Within r2SCAN, orthorhombic platinum silicide is found to have a permittivity at 633 nm (ε1) of 8.8 and a permittivity at 633 nm (ε2) of 12.

Ca₃Pd₇Ge₄ (C2/m, no. 12) was studied in r2SCAN, where its permittivity at 633 nm (ε1) equals -4.7 and its permittivity at 633 nm (ε2) equals 16.

Within r2SCAN, YU3P4 (Cmmm) is found to have a permittivity at 633 nm (ε1) of 6.9 and a permittivity at 633 nm (ε2) of 8.0.

Within r2SCAN, SrCaInSn (F-43m, no. 216) is found to have a permittivity at 633 nm (ε1) of -8.3 and a permittivity at 633 nm (ε2) of 9.5.

Within r2SCAN, Ca₂PdAg₃ (Cm, no. 8) is found to have a permittivity at 633 nm (ε1) of -11 and a permittivity at 633 nm (ε2) of 14.

silver antimony telluride (P4/mmm, no. 123) was studied in r²SCAN+rVV10, where its permittivity at 633 nm (ε1) equals -21 and its permittivity at 633 nm (ε2) equals 9.6.

Within r2SCAN, Y₄Ni₃Pd (Pm, no. 6) is found to have a permittivity at 633 nm (ε1) of -3.6 and a permittivity at 633 nm (ε2) of 20.

Within r2SCAN, ZrRhIrPt (Pmmm, no. 47) is found to have a permittivity at 633 nm (ε1) of 6.9 and a permittivity at 633 nm (ε2) of 19.

Ta₂RhPt₆ (C2/m, no. 12) was studied in r2SCAN, where its permittivity at 633 nm (ε1) equals 0.92 and its permittivity at 633 nm (ε2) equals 28.

Within r2SCAN, Sc3InO (Cmcm) is found to have a permittivity at 633 nm (ε1) of 3.7 and a permittivity at 633 nm (ε2) of 13.

Within r2SCAN, Ni₄BiSb₁₂ (Im-3, no. 204) is found to have a permittivity at 633 nm (ε1) of -3.9 and a permittivity at 633 nm (ε2) of 28.

Within r2SCAN, MgTiRhZn (F-43m, no. 216) is found to have a permittivity at 633 nm (ε1) of -0.29 and a permittivity at 633 nm (ε2) of 20.